With r²SCAN+rVV10, we obtain for Li$_6$VAt$_8$ in #225 a number of 3d electrons per vanadium atom in filled states of 3.8, an occupied V 3d band centre relative to the VBM of -0.51 eV, a number of 6p electrons per astatine atom in filled states of 5.6 and an occupied At 6p band centre relative to the VBM of -2.33 eV.
Calculations on SrZnBr$_4$ in #88 with r²SCAN+rVV10 yield a number of 3d electrons per zinc atom in filled states of 10, an occupied Zn 3d band centre relative to the VBM of -5.58 eV, a number of 4p electrons per bromine atom in filled states of 5.7 and an occupied Br 4p band centre relative to the VBM of -1.50 eV.
With r²SCAN, we obtain for Sc4PtCu2Al in R-3m a number of 3d electrons per scandium atom in filled states of 1.9, a centroid of the occupied Sc 3d PDOS (E$_F$ = 0) of -2.12 eV, a number of 5d electrons per platinum atom in filled states of 9.0, a centroid of the occupied Pt 5d PDOS (E$_F$ = 0) of -4.03 eV, a number of 3d electrons per copper atom in filled states of 9.7 and a centroid of the occupied Cu 3d PDOS (E$_F$ = 0) of -3.22 eV.
Calculations on Co3TeO8 in P63mc with r²SCAN+U yield a number of 2p electrons per oxygen atom in filled states of 4.9 and an occupied O 2p band centre relative to the VBM of -3.38 eV.
With r²SCAN+rVV10, we obtain for C$_{12}$H$_9$NO$_3$ in #2 a number of 2p electrons per carbon atom in filled states of 2.8, an occupied C 2p band centre relative to the VBM of -4.95 eV, a number of 1s electrons per hydrogen atom in filled states of 0.7, an occupied H 1s band centre relative to the VBM of -5.94 eV, a number of 2p electrons per oxygen atom in filled states of 4.5 and an occupied O 2p band centre relative to the VBM of -4.12 eV.
With r²SCAN+rVV10, we obtain for C28H12F2I2N4S12 in P-1 a number of 3p electrons per sulfur atom in filled states of 3.7, a centroid of the occupied S 3p PDOS (E$_F$ = 0) of -4.98 eV, a number of 5p electrons per iodine atom in filled states of 4.7, a centroid of the occupied I 5p PDOS (E$_F$ = 0) of -3.30 eV, a number of 2p electrons per fluorine atom in filled states of 5.0 and a centroid of the occupied F 2p PDOS (E$_F$ = 0) of -7.16 eV.
Calculations on rock-salt praseodymium nitride in #225 with r²SCAN yield a number of 5d electrons per praseodymium atom in filled states of 1.6, an occupied Pr 5d band centre relative to the VBM of -1.67 eV, a number of 2p electrons per nitrogen atom in filled states of 4.1 and an occupied N 2p band centre relative to the VBM of -1.44 eV.
Calculations on RbUGeO$_5$ in #15 with r²SCAN+U yield a number of 4p electrons per rubidium atom in filled states of 5.9, an occupied Rb 4p band centre relative to the VBM of -9.06 eV, a number of 6d electrons per uranium atom in filled states of 1.6, an occupied U 6d band centre relative to the VBM of -3.76 eV, a number of 5f electrons per uranium atom in filled states of 2.5 and an occupied U 5f band centre relative to the VBM of -1.47 eV.